hybrid DFT (HSE06) run on hexagonal Mn3Ge, biaxial ε∥ = +2.4%, (11-20) plane finished: frequency of the lowest Γ-point optical mode (negative values denote imaginary frequencies) = 83.37 cm^-1
DFT (r2SCAN) run on As1 Cu1 Pt1 S2 (Cmc21, No. 36) finished: plasma energy = 0.57 eV, Fermi-surface rms average of vF = 2.52 ×10⁵ m/s, product of electrical resistivity ρ and carrier mean free path λ = 393 ×10⁻¹⁶ Ω m², minimum plasma energy ħω_p = 0.48 eV, plasma frequency along the direction where it is highest = 0.65 eV, product of resistivity and electron mean free path along the most favourable axis = 312 ×10⁻¹⁶ Ω m²
hybrid DFT (HSE06) run on Li3 Ni2 O6 Os1 (C2/m, No. 12) finished: computed minimum direct band gap = 2.61 eV
r2SCAN with HSE06 band edges run on CaMgSe2 (R-3m), Al on Mg's site, in the growth that favours it most finished: defect formation energy ΔHD,q (q = +1, EF = EV) = -1.04 eV, defect formation energy ΔHD,q (q = 0, EF = EV) = 1.49 eV, defect formation energy ΔHD,q (q = -1, EF = EV) = 4.38 eV